DFT results

DFT-r2SCAN predicts that tetragonal Cu₄SiP₈ in I4₁/a, tetragonal has a ratio of bulk to shear moduli (K/G) of 1.60, a longitudinal sound velocity of 6.53 km s⁻¹, a S-wave velocity VS of 3.81 km s⁻¹, an average sound speed v_avg of 4.23 km s⁻¹, a Debye temperature TD of 497 K and a glass limit of κ_lat of 1.2 W/mK.
r2SCAN+rVV10 predicts that Sr2GaSiP in P21/m has a ratio of bulk to shear moduli (K/G) of 1.72, a longitudinal sound velocity of 4.49 km s⁻¹, a S-wave velocity VS of 2.57 km s⁻¹, an average sound speed v_avg of 2.86 km s⁻¹, a Debye temperature TD of 281 K and a glass limit of κ_lat of 0.58 W/mK.
DFT-r2SCAN predicts that tetragonal ScPd₉In₂ in P4/mmm, tetragonal (remark: metallic, and in good metals electrons carry most of the heat) has a ratio of bulk to shear moduli (K/G) of 3.36, a longitudinal sound velocity of 4.56 km s⁻¹, a S-wave velocity VS of 2.11 km s⁻¹, an average sound speed v_avg of 2.37 km s⁻¹, a Debye temperature TD of 281 K and a glass limit of κ_lat of 0.77 W/mK.
DFT-r2SCAN gives Sc2RhPtAl4 in Amm2 (remark: metallic, and in good metals electrons carry most of the heat) a ratio of bulk to shear moduli (K/G) of 2.12, a longitudinal sound velocity of 5.70 km s⁻¹, a S-wave velocity VS of 3.07 km s⁻¹, an average sound speed v_avg of 3.42 km s⁻¹, a Debye temperature TD of 395 K and a glass limit of κ_lat of 0.99 W/mK.